Simulation summary

At the MACE-MPA-0 (machine-learned potential) level, Ba3Hf2TiO9 (space group P-3m1) shows a volume of the conventional unit cell (Z = 1) of 213.9 Å³.